At the r2SCAN level, the (111) surface of cubic RuP (P2₁3, no. 198) (remark: on the Ru side of (111), with the saddle 0.52 eV below the gas) shows a barrier to splitting gaseous H2 in r2SCAN of 0 eV.